SrCdW₂O₈ in I4̄ was studied in DFT-HSE06, where its density equals 6.995 g/cc, its mean nearest-neighbour distance equals 1.906 Å, its lattice constant a equals 5.347 Å, its lattice constant c equals 11.55 Å and its avg. NN distance at the Cd site (8 neighbors) equals 2.488 Å. Within DFT-PBEsol, Co₃Cu₃Sn₂ in Pm is found to have a ΔH_f of 0.04 eV/atom.